DFT results

r2SCAN+rVV10 gives C8H24F6N7NiP in P-1 a formation energy of -0.6 eV/atom.
r2SCAN+rVV10 gives tetragonal BaAu$_2$Sb$_2$ in P4/nmm a formation energy of -0.7 eV/atom.
r2SCAN gives tetragonal Mg$_2$FeIr$_5$B$_2$ in P4/mbm a formation energy of -0.5 eV/atom.
r2SCAN predicts that a random alloy of Mo$_{0.75}$Cr$_{2.25}$Ge in Pm-3n has a formation energy of 0.0 eV/atom.
When MnS (F-43m) is measured, the formation enthalpy is -47.6 kcal/mol (β, sphalerite, 298 K). OFR2 predicts that β-manganous sulfide in F-43m has a formation energy of -0.8 eV/atom.
r2SCAN predicts that BaSrNb2O6 in P4/mmm has a formation energy of -3.1 eV/atom.
HSE06 predicts that rhombohedral Ta$_2$AlC in R3m (remark: doubtful: it includes the strain energy of another functional's geometry) has a formation energy of -0.7 eV/atom.
r2SCAN gives hexagonal Y$_2$PdAs$_2$ in P6$_3$mc a formation energy of -1.5 eV/atom.
HSE06 gives tetragonal Ta$_3$Si$_2$ in P4/mbm a formation energy of -0.7 eV/atom.
r2SCAN gives orthorhombic Pd$_3$PtSn in Pnma a formation energy of -0.4 eV/atom.
vdW-DF2 gives B11 TiAu in P4/nmm a formation energy of -0.4 eV/atom.
PBE+U gives orthorhombic AgVO$_2$(IO$_3$)$_2$ in Pccn a formation energy of -1.1 eV/atom.
r2SCAN predicts that Pd4PbSb3 in P-6m2 has a formation energy of -0.4 eV/atom.
r2SCAN gives orthorhombic Ca$_3$Ru in Cmcm a formation energy of 0.1 eV/atom.
r2SCAN+rVV10 predicts that rhombohedral LaBr$_2$F in R3m has a formation energy of -3.1 eV/atom.
r2SCAN gives tetragonal CaCr$_2$Bi$_2$ in I4/mmm a formation energy of -0.1 eV/atom.
r2SCAN gives monoclinic Fe$_7$GaAl$_4$ in Cm a formation energy of -0.2 eV/atom.
PBE predicts that cubic MnIrSn in F-43m has a formation energy of -0.1 eV/atom.
HSE06 predicts that monoclinic SrCaZn$_2$Te$_2$O$_{10}$ in C2 has a formation energy of -1.8 eV/atom.
r2SCAN gives Ba5In9 in Cmcm a formation energy of -0.6 eV/atom.
r2SCAN predicts that hexagonal Ce$_3$CuGeS$_7$ in P6$_3$ has a formation energy of -1.7 eV/atom.
r2SCAN predicts that LaCu2Ga2 in I4/mmm has a formation energy of -0.5 eV/atom.
r2SCAN gives InAlSn in F-43m a formation energy of 0.1 eV/atom.
Experiment gives FeCl2 (lawrencite, R-3m) a formation enthalpy of -341.7 kJ/mol, or -1.18 eV/atom (298.15 K). r2SCAN+U+rVV10 gives tetragonal FeCl$_2$ (iron dichloride) in I-42d a formation energy of -1.1 eV/atom.
r2SCAN gives rhombohedral Ra$_2$CdB$_6$O$_{12}$ in R-3 a formation energy of -2.7 eV/atom.
r2SCAN predicts that cubic TiVMoCo in F-43m has a formation energy of -0.2 eV/atom.
r2SCAN+rVV10 gives orthorhombic Zr$_2$GaTe in Cmcm a formation energy of -0.9 eV/atom.
In experiments on WTe2 (Pmn21), the formation enthalpy is -38 kJ/mol (single crystal, 298.15 K, fluorine combustion calorimetry). optB88-vdW predicts that Td-tungsten(IV) telluride has a formation energy of -0.1 eV/atom.
optB86b-vdW predicts that monoclinic KSi$_2$P$_3$ in C2/c has a formation energy of -0.4 eV/atom.
PET-OMat-S (machine-learned potential) predicts that TaMo2S3Se3 in Cm (remark: doubtful: it includes the strain energy of another functional's geometry) has a formation energy of -0.8 eV/atom.
r2SCAN gives cubic SrCa$_3$F$_8$ in Pm-3m a formation energy of -4.2 eV/atom.
r2SCAN+rVV10 predicts that hexagonal In$_2$S (diindium sulfide) in P6$_3$/mmc has a formation energy of -0.3 eV/atom.